Task: estimate the r²SCAN result for KFe2AsO5 in R3 (remark: the magnetic order is undecided).
Answer: total spin moment 0.00 μB per formula unit

Q: What does r²SCAN give for K$_{3}$NiPt$_{5}$ in P$\bar{3}$m1?
A: The total spin moment is 0.00 μB per formula unit.

Q: What does GAM give for FeMn$_{4}$Ni$_{5}$ in C2/m (remark: another spin order may be lower)?
A: The magnetic moment is 21.94 μB per formula unit.

Task: estimate the r²SCAN result for Ge$_{3}$La$_{2}$Zn$_{6}$ in P$\bar{6}$2m.
Answer: net moment per formula unit 0.00 μB

Q: What does r²SCAN give for CaLu2ZrSeS5 in Cm?
A: The total spin moment per formula unit is 0.00 μB.

Q: What does r2SCAN+rVV10 give for BiMnO$_{3}$ in R3 (remark: not the ground state)?
A: The magnetic moment per formula unit is 1.0 μB.

Task: estimate the PBEsol result for Ru₂Rh₄CoCu in C222 (remark: doubtful; another spin order may be lower).
Answer: total magnetic moment per formula unit 1.58 μB

Q: What does B3LYP give for Ca$_{15}$O$_{48}$Sn$_{16}$Te in P1?
A: The magnetic moment per formula unit is 0.00 μB.